Calculated properties

K2O (I41/amd) by HSE -> cell volume V (Z = 4) 351.1 Å³
Ge20Si11Sn (No. 121) by r²SCAN -> cell volume V (64 atoms) 1413 Å³
AsScSr (No. 129) by GGA-PBEsol -> cell volume V 167.8 Å³, number of formula units Z 2
AgMgZn (No. 74) by DFT-LDA -> cell volume V 197.6 Å³, number of formula units Z 4